Calculated properties

formula	symmetry	theory	result
BaPbHgF6	Imm2	r2SCAN	unit-cell volume (Z = 2) 306.4 Å³
In4SbP3	Cm	PBEsol	volume of the unit cell 440.1 Å³; number of formula units Z 2
Ti4GaC2S	P-6m2	MACE-MPA-0 (machine-learned potential)	volume of the conventional unit cell (8 atoms) 104.8 Å³
Hf2CuAl3	R-3m	r2SCAN	volume of the conventional unit cell (hexagonal axes, Z = 3) 295.4 Å³
VS2Br2	C2/m	r2SCAN+rVV10	volume of the unit cell 464.4 Å³; number of formula units Z 4
defect chalcopyrite HgGa2S4	-	r2SCAN+rVV10	cell volume V (Z = 2) 313.2 Å³; volume per atom 22.37 Å³
K2NaLaF6	I4/m	SevenNet-l3i5 (machine-learned potential)	unit cell volume (20 atoms) 373.2 Å³
Ag2HgSnS3Se	Cm	LAK	unit cell volume (Z = 2) 433.5 Å³; volume per atom 27.10 Å³
Cr3Nb5Se20	P1	r2SCAN+rVV10	volume of the unit cell (56 atoms) 1231 Å³
Sc3CuN	Imma	r2SCAN	conventional cell volume (Z = 4) 325.4 Å³; volume per atom 16.27 Å³
Fe2ZrS7	Pmn21	r2SCAN+rVV10	volume of the conventional unit cell 339.0 Å³; number of formula units Z 2; volume per atom 16.95 Å³
CdZnHg2STe3	Amm2	B3LYP	cell volume (16 atoms) 526.0 Å³